r²SCAN+rVV10 gives RbAuPuS3 (Cmcm) a cell volume per atom of 25 Å^3/atom. r²SCAN predicts that Zr2Ni3CuAl2 (P3m1) has a Vzz at the Cu nucleus of -1.57 ×10²¹ V/m², a (Vxx − Vyy)/Vzz at the Cu site of 0.00, a Cu NQCC (absolute value) of 8.37 MHz and a position of the highest-frequency peak in the copper NQR spectrum of 4.19 MHz.